orthorhombic NS₃Y₃ [Pnma] by HSE06 hybrid DFT -> calculated energy band gap 2.35 eV